Calculated properties

compound	symmetry	theory	result
C10H8Br2CdI2N2	P21/c	r2SCAN+rVV10	mean Bader effective charge QB of N -1.33 e; mean Bader effective charge QB of H 0.10 e; mean Bader effective charge QB of Cd 1.03 e; mean Bader effective charge QB of C 0.20 e; mean Bader effective charge QB of I -0.53 e; mean Bader effective charge QB of Br -0.06 e
Ba2Zn2F9	Pnma	r2SCAN	mean Bader effective charge QB of Ba 1.76 e; mean Bader effective charge QB of Zn 1.62 e; mean Bader effective charge QB of F -0.75 e
K2NaSnCl5	Cmc21	r2SCAN+rVV10	mean Bader effective charge QB of K 0.87 e; mean Bader effective charge QB of Na 0.88 e; mean Bader effective charge QB of Sn 1.29 e; mean Bader effective charge QB of Cl -0.78 e
CsK2Ho(PO4)2	P-3m1	r2SCAN	mean Bader effective charge QB of Cs 0.88 e; mean Bader effective charge QB of K 0.87 e; mean Bader effective charge QB of Ho 2.30 e; mean Bader effective charge QB of P 3.86 e; mean Bader effective charge QB of O -1.58 e
Ni2VSe4	P-42m	r2SCAN+rVV10	mean Bader effective charge QB of Ni 0.41 e; mean Bader effective charge QB of V 1.35 e; mean Bader effective charge QB of Se -0.54 e
C22H32N6O6	P-1	r2SCAN+rVV10	mean Bader effective charge QB of C 0.39 e; mean Bader effective charge QB of H 0.15 e; mean Bader effective charge QB of O -1.25 e; mean Bader effective charge QB of N -1.01 e
Ca2TaWO6	R3	r2SCAN+U	mean Bader effective charge QB of Ca 1.61 e; mean Bader effective charge QB of Ta 2.97 e; mean Bader effective charge QB of W 2.07 e; mean Bader effective charge QB of O -1.38 e
C6H8N10	P21/c	r2SCAN+rVV10	mean Bader effective charge QB of C 1.53 e; mean Bader effective charge QB of H 0.48 e; mean Bader effective charge QB of N -1.30 e
BaLaCuRuO6	I-4	r2SCAN+U	mean Bader effective charge QB of Ba 1.58 e; mean Bader effective charge QB of La 2.18 e; mean Bader effective charge QB of Cu 1.24 e; mean Bader effective charge QB of Ru 2.06 e; mean Bader effective charge QB of O -1.18 e
Cs3GeAsSe5	P21/c	r2SCAN+rVV10	mean Bader effective charge QB of Cs 0.80 e; mean Bader effective charge QB of Ge 0.99 e; mean Bader effective charge QB of As 0.53 e; mean Bader effective charge QB of Se -0.78 e
Ti6Co5Zn	Immm	r2SCAN	mean Bader effective charge QB of Ti 1.30 e; mean Bader effective charge QB of Co -1.35 e; mean Bader effective charge QB of Zn -1.00 e
CoP3O9	Pccn	r2SCAN+U	mean Bader effective charge QB of Co 1.95 e; mean Bader effective charge QB of P 3.90 e; mean Bader effective charge QB of O -1.52 e
MnPd8Au2	C2/m	r2SCAN	mean Bader effective charge QB of Mn 0.98 e; mean Bader effective charge QB of Pd -0.09 e; mean Bader effective charge QB of Au -0.14 e
Sr3Ag4In2	C2/m	r2SCAN	mean Bader effective charge QB of Sr 1.37 e; mean Bader effective charge QB of Ag -0.84 e; mean Bader effective charge QB of In -0.37 e
Y6SiSe2S3	C2/m	r2SCAN	mean Bader effective charge QB of Y 1.73 e; mean Bader effective charge QB of Si -2.26 e; mean Bader effective charge QB of Se -1.55 e; mean Bader effective charge QB of S -1.67 e
Mg4Rh2Ag3	P-3m1	r2SCAN	mean Bader effective charge QB of Mg 1.57 e; mean Bader effective charge QB of Rh -1.73 e; mean Bader effective charge QB of Ag -0.93 e